DFT results

According to r2SCAN meta-GGA, Co2CaSi2 (No. 139) has a bulk modulus of 120 GPa. At the r2SCAN meta-GGA level, SrCaAu2Zn (Imm2) (+1% uniaxial strain along [001]) shows a density of states within about 0.2 eV of the Fermi level of 0.423 states/eV per atom, an energy relative to the unstrained cell of 0.465 meV/atom and a uniaxial stress, positive in tension of 0.608 GPa. At the r2SCAN meta-GGA level, Pb3Pt2NiY3 (No. 189) shows a volume of 21.9 Å³ per atom. At the QSGW level, Sb2AsS2 (No. 12) shows a least direct gap by QSGW of 1.09 eV. According to Boltzmann equation in r2SCAN+U, TaCrO4 (No. 12) has a share of the lattice thermal conductivity that is tunnelling between modes at 300 K by the Boltzmann equation in r2SCAN+U of 0.90 % and a mean width of the phonons, as a share of their frequency, at 300 K by the Boltzmann equation in r2SCAN+U of 0.90 %. According to DFT (PBEsol), Cu9MnNb2 (No. 123) (remark: not the ground state) has a density of states within about 0.4 eV of the Fermi level of 1.181 states/eV per atom, a spin polarisation near the Fermi level of -19.60 % and a largest spin moment on one atom of 3.787 μB. At the r2SCAN+rVV10 level, ZnBaOTe (No. 186) shows a field gradient Vzz (Te) of -15.5 ×10²¹ V/m² and a field gradient's asymmetry (Te) of 0.00. According to HSE06 hybrid DFT, Li incorporated on the Ca sublattice in γ-Ca2SiO4 (site 4a at 0 0 0) (remark: further charges may be stable) has an emission width at 300 K (electron capture at charge 0) of 0.79 eV. According to r2SCAN meta-GGA, Ga2Ag4Ba (No. 65) has an elastic constant (C44) of 32.5 GPa, an elastic constant (C55) of 10.6 GPa and an elastic constant (C66) of 40.7 GPa. At the HSE06 hybrid DFT level, antisite Te on the Zn sublattice in Zn2HgTe3 (No. 9) (site 4a at 0.0 0.42 0.0) shows a transition level above valence band (+2/+1) of 0.19 eV, a transition level below conduction band (+2/+1) of 1.25 eV, a transition level above valence band (+1/0) of 0.44 eV, a transition level below conduction band (+1/0) of 1.00 eV, a transition level above valence band (0/-2) of 1.18 eV and a transition level below conduction band (0/-2) of 0.26 eV. At the revTPSS level, Al9Mn2Sr (No. 191) shows a net moment of 0.26 μB per atom. At the r2SCAN+rVV10 level, SiSe (No. 62) shows a density of 4.06 g/cm³, an energy above competing phases of 404 meV/atom and a cohesive energy of 3.73 eV/atom.